Calculated properties

compound & symmetry & method & remark & result \\
\hline
TiNb$_{3}$Te$_{3}$I$_{5}$ & R3m, #160 & r2SCAN+rVV10 & - & cell volume (hexagonal axes) 1054 Å³; number of formula units Z 3; volume per atom 29.27 Å³ \\
PtPdSi & F-43m & PET-OMAD-S (machine-learned potential) & - & cell volume (12 atoms) 181.1 Å³; volume per atom 15.09 Å³ \\
Zr$_{2}$PdAs$_{3}$ & P$\bar{4}$m2, #115 & r2SCAN+SOC & - & cell volume (Z = 1) 113.3 Å³; volume per atom 18.88 Å³ \\
Ra$_{3}$MnPaS$_{6}$ & R$\bar{3}$c, #167 & r2SCAN+rVV10 & - & cell volume (hexagonal axes) 1824 Å³; number of atoms in the cell 66 \\
Pu & Fm-3m & MACE-MPA-0 (machine-learned potential) & not the ground state & cell volume (4 atoms) 93.58 Å³ \\
NiPd$_{5}$Hg$_{4}$ & P4/mmm, #123 & DFT (r2SCAN) & - & cell volume (Z = 2) 332.0 Å³ \\
Co3PdTe8 & C2/m & r2SCAN+rVV10 & - & cell volume 554.4 Å³; number of formula units Z 2 \\
Ca$_{12}$Fe$_{8}$HfZr$_{7}$Si$_{4}$O$_{48}$ & P$\bar{1}$, #2 & r2SCAN+U & - & cell volume (80 atoms) 1005 Å³ \\
LiMnO$_{2}$ & P2/c, #13 & PET-OMat-S (machine-learned potential) & - & cell volume 77.29 Å³; number of formula units Z 2; volume per atom 9.662 Å³ \\
Li3Sc(BO3)2 & P21/c & DFT (r2SCAN) & - & cell volume 229.9 Å³; number of atoms in the cell 24; volume per atom 9.580 Å³ \\
Fe$_{5}$Co$_{2}$Pt$_{2}$Pd & P4/mmm, #123 & PET-OMat-S (machine-learned potential) & - & cell volume (Z = 1) 129.6 Å³; volume per atom 12.96 Å³ \\
NiAgAl2 & Fm-3m & DFT (PBEsol) & - & cell volume (Z = 4) 219.7 Å³ \\
HfTiGe2O8 & I-4 & DFT (r2SCAN) & - & cell volume 237.5 Å³; number of atoms in the cell 24 \\
Fe$_{13}$SnGe$_{2}$ & P4/mmm, #123 & PET-OMat-S (machine-learned potential) & - & cell volume 194.9 Å³; number of atoms in the cell 16; volume per atom 12.18 Å³ \\
VNbCP & R3m, #160 & DFT (r2SCAN) & - & cell volume (hexagonal axes, 12 atoms) 152.2 Å³; volume per atom 12.68 Å³ \\
MgHg2Te3 & Cmc21 & hybrid DFT (HSE06) & - & cell volume 835.7 Å³; number of atoms in the cell 24 \\